Q: What does r2SCAN give for nickel monophosphide (space group Cmc2₁)?
A: The relative increase in electrical resistivity with temperature at 300 K is 0.38 % per K, the ρ(77 K) is 6.0 μΩ cm, the resistivity of a 8 nm nanowire along the most favorable of the three axes at 300 K is 37 μΩ cm, the 300 K current-weighted mean free path of conduction electrons is 5.1 nm, the Drude scattering time τ at 300 K is 14 fs and the electron thermal conductivity k_e at 300 K (WF law) is 15 W/m·K.

Task: estimate the r2SCAN result for Pr₃Cu₄Sn₄ (space group Immm).
Answer: relative increase in electrical resistivity with temperature at 300 K 0.35 % per K, ρ(77 K) 5.0 μΩ cm, resistivity of a 8 nm nanowire along the most favorable of the three axes at 300 K 36 μΩ cm, 300 K current-weighted mean free path of conduction electrons 15 nm, Drude scattering time τ at 300 K 22 fs and electron thermal conductivity k_e at 300 K (WF law) 28 W/m·K

Q: What does r2SCAN give for HfRuSb (space group F4̄3m)?
A: The relative increase in electrical resistivity with temperature at 300 K is 0.35 % per K, the ρ(77 K) is 9.2 μΩ cm, the resistivity of a 8 nm nanowire along the most favorable of the three axes at 300 K is 65 μΩ cm, the 300 K current-weighted mean free path of conduction electrons is 2.3 nm, the Drude scattering time τ at 300 K is 5.5 fs and the electron thermal conductivity k_e at 300 K (WF law) is 14 W/m·K.

Q: What does r2SCAN give for Ba₄RhAuZn₂ (space group P6̄m2)?
A: The relative increase in electrical resistivity with temperature at 300 K is 0.34 % per K, the ρ(77 K) is 16 μΩ cm, the resistivity of a 8 nm nanowire along the most favorable of the three axes at 300 K is 89 μΩ cm, the 300 K current-weighted mean free path of conduction electrons is 7.1 nm, the Drude scattering time τ at 300 K is 16 fs and the electron thermal conductivity k_e at 300 K (WF law) is 10 W/m·K.